Mg2C3 (space group C2/m); WC; unit cell volume (Z = 2) 110.4 Å³
Ba2SrUO6 (space group Fm-3m); GGA-PBEsol; cell volume V (Z = 4) 693.5 Å³; volume per atom 17.34 Å³
PdLu8Na7S16 (space group Cm); r²SCAN; volume of the unit cell 1383 Å³; number of atoms in the cell 64; volume per atom 21.61 Å³
Al5N4Sb (space group R3m); LDA; unit cell volume (hexagonal axes, 30 atoms) 389.0 Å³
Ta2SrSnO6 (space group P4/mmm); GGA-PBE; cell volume (10 atoms) 133.0 Å³
α-ThSi2-type LaSi2; GGA-PBEsol; unit cell volume 252.4 Å³; number of formula units Z 4
SrTl2As2O7 (space group R-3m); r²SCAN; volume of the unit cell (hexagonal axes, 36 atoms) 727.2 Å³
ErCoGa (space group Pnma); r²SCAN; conventional cell volume 210.1 Å³; number of atoms in the cell 12
Ca4S3 (space group Pm-3m); rev-vdW-DF2; conventional cell volume 179.4 Å³; number of formula units Z 1; volume per atom 25.63 Å³
In3CuP2S2 (space group P-4m2); PBEsol+D3(BJ); unit cell volume (Z = 1) 178.9 Å³; volume per atom 22.36 Å³
GaAlCl6 (space group C2); PET-OMat-S+D3(BJ) (machine-learned potential); conventional cell volume (16 atoms) 365.2 Å³
SnGaPd (space group F-43m); r2SCAN+rVV10; conventional cell volume (Z = 4) 236.5 Å³